According to DFT-r2SCAN, orthorhombic InPd3Fe (Cmmm) has a unit cell volume (20 atoms) of 310.6 Å³ and a volume per atom of 15.53 Å³.

According to PET-OMat-S (machine-learned potential), hexagonal Re3N (P-6m2) has a unit cell volume of 50.01 Å³ and a number of atoms in the cell of 4.